First-principles data

r2SCAN gives BaPd4Al8 (space group I4/mmm) an energy above the convex hull of 87 meV per atom, an E_coh per atom of 4.24 eV atom⁻¹, a density of states at the Fermi energy of 0.25 per eV per atom, an unenhanced Sommerfeld coefficient γ of 7.8 mJ/(mol K²) and a volumetric mass density of 5.86 g/cm^3.
r2SCAN gives Pt4NiFe3 (space group Pmma, No. 51) an energy above the convex hull of 25 meV per atom, an E_coh per atom of 5.47 eV atom⁻¹, a density of states at the Fermi energy of 0.46 per eV per atom, an unenhanced Sommerfeld coefficient γ of 8.72 mJ/(mol K²), a volumetric mass density of 15.24 g/cm^3 and a ΔH_f (incl. SOC) of -0.285 eV atom⁻¹.
r2SCAN predicts that Ca4Cd3In (space group I4/mmm) has an energy above the convex hull of 0.0 meV per atom, an E_coh per atom of 2.18 eV atom⁻¹, a density of states at the Fermi energy of 0.54 per eV per atom, an unenhanced Sommerfeld coefficient γ of 10.24 mJ/(mol K²) and a volumetric mass density of 4.55 g/cm^3.
r2SCAN+rVV10 predicts that La5SbSe4 (space group Immm, No. 71) has an energy above the convex hull of 11 meV per atom, an E_coh per atom of 5.59 eV atom⁻¹, a density of states at the Fermi energy of 0.56 per eV per atom, an unenhanced Sommerfeld coefficient γ of 13.3 mJ/(mol K²), a volumetric mass density of 6.38 g/cm^3 and a ΔH_f (incl. SOC) of -2.116 eV atom⁻¹.
r2SCAN gives Ga3Ni12Mg (space group P4/mmm, No. 123) an energy above the convex hull of 23 meV per atom, an E_coh per atom of 4.35 eV atom⁻¹, a density of states at the Fermi energy of 0.51 per eV per atom, an unenhanced Sommerfeld coefficient γ of 19.2 mJ/(mol K²) and a volumetric mass density of 8.66 g/cm^3.
r2SCAN predicts that MgNi4Sn5 (space group C2/m) has an energy above the convex hull of 94 meV per atom, an E_coh per atom of 3.78 eV atom⁻¹, a density of states at the Fermi energy of 0.36 per eV per atom, an unenhanced Sommerfeld coefficient γ of 8.5 mJ/(mol K²), a volumetric mass density of 7.94 g/cm^3 and a ΔH_f (incl. SOC) of -0.111 eV atom⁻¹.
r2SCAN gives Nb2Pt9Ag (space group P4/mmm) an energy above the convex hull of 4 meV per atom, an E_coh per atom of 6.09 eV atom⁻¹, a density of states at the Fermi energy of 0.43 per eV per atom, an unenhanced Sommerfeld coefficient γ of 12.2 mJ/(mol K²), a volumetric mass density of 18.1 g/cm^3 and a ΔH_f (incl. SOC) of -0.501 eV atom⁻¹.
r2SCAN gives Rh4MgLa2Sb3 (space group P-4m2, No. 115) an energy above the convex hull of 4 meV per atom, an E_coh per atom of 4.82 eV atom⁻¹, a density of states at the Fermi energy of 0.54 per eV per atom, an unenhanced Sommerfeld coefficient γ of 12.8 mJ/(mol K²), a volumetric mass density of 8.45 g/cm^3 and a ΔH_f (incl. SOC) of -0.920 eV atom⁻¹.
r2SCAN+rVV10 gives La3Se5 (space group P63/mcm) an energy above the convex hull of 44 meV per atom, an E_coh per atom of 5.47 eV atom⁻¹, a density of states at the Fermi energy of 0.06 per eV per atom, an unenhanced Sommerfeld coefficient γ of 1.12 mJ/(mol K²) and a volumetric mass density of 6.32 g/cm^3.
r2SCAN predicts that SnGa3Ni4La2 (space group P-4m2, No. 115) has an energy above the convex hull of 24 meV per atom, an E_coh per atom of 4.39 eV atom⁻¹, a density of states at the Fermi energy of 0.69 per eV per atom, an unenhanced Sommerfeld coefficient γ of 16.2 mJ/(mol K²), a volumetric mass density of 7.73 g/cm^3 and a ΔH_f (incl. SOC) of -0.561 eV atom⁻¹.
r2SCAN+rVV10 gives BiPtRb (space group C2/m, No. 12) an energy above the convex hull of 0.0 meV per atom, an E_coh per atom of 3.54 eV atom⁻¹, a density of states at the Fermi energy of 0.39 per eV per atom, an unenhanced Sommerfeld coefficient γ of 2.79 mJ/(mol K²), a volumetric mass density of 8.59 g/cm^3 and a ΔH_f (incl. SOC) of -0.323 eV atom⁻¹.
r2SCAN+rVV10 gives MnCuSrTe3 (space group P2_1/m, No. 11) an energy above the convex hull of 74 meV per atom, an E_coh per atom of 3.67 eV atom⁻¹, a density of states at the Fermi energy of 0.58 per eV per atom, an unenhanced Sommerfeld coefficient γ of 8.16 mJ/(mol K²), a volumetric mass density of 5.95 g/cm^3 and a ΔH_f (incl. SOC) of -0.823 eV atom⁻¹.
r2SCAN predicts that YBC (space group C2/m, No. 12) has an energy above the convex hull of 26 meV per atom, an E_coh per atom of 6.56 eV atom⁻¹, a density of states at the Fermi energy of 0.21 per eV per atom, an unenhanced Sommerfeld coefficient γ of 1.47 mJ/(mol K²) and a volumetric mass density of 4.39 g/cm^3.
r2SCAN predicts that Ca4Ni4Ge3 (space group Cmcm) has an energy above the convex hull of 0.0 meV per atom, an E_coh per atom of 4.04 eV atom⁻¹, a density of states at the Fermi energy of 0.42 per eV per atom, an unenhanced Sommerfeld coefficient γ of 10.9 mJ/(mol K²) and a volumetric mass density of 4.82 g/cm^3.
r2SCAN gives Ni2Ga2Al (space group P-3m1) an energy above the convex hull of 0.0 meV per atom, an E_coh per atom of 4.22 eV atom⁻¹, a density of states at the Fermi energy of 0.25 per eV per atom, an unenhanced Sommerfeld coefficient γ of 2.90 mJ/(mol K²) and a volumetric mass density of 6.98 g/cm^3.
r2SCAN predicts that Zn2Rh3Nb (space group Cmmm, No. 65) has an energy above the convex hull of 15 meV per atom, an E_coh per atom of 4.86 eV atom⁻¹, a density of states at the Fermi energy of 0.29 per eV per atom, an unenhanced Sommerfeld coefficient γ of 4.08 mJ/(mol K²) and a volumetric mass density of 10.37 g/cm^3.